Calculated properties

triclinic C₂₆H₁₈N₄ in P1̄, No. 2; r2SCAN+rVV10; 2p orbital population per C atom (occupied states) 2.7; carbon 2p band centre (filled states only, valence band top at zero) -5.01 eV; 1s orbital population per H atom (occupied states) 0.7; hydrogen 1s band centre (filled states only, valence band top at zero) -5.64 eV; 2p orbital population per N atom (occupied states) 3.4; nitrogen 2p band centre (filled states only, valence band top at zero) -3.68 eV